Computed values

crystal	symmetry	case	method	remark	(0/-) CTL above the VBM [eV]	(0/-) CTL below the CBM [eV]
Ca3BN3	P4/mmm, no. 123	Li dopant on a Ca site (LiCa), 2h position, fractional coordinates 0.5, 0.5, 0.28	DD-RSH-CAM	further charges may be stable	0.50	1.26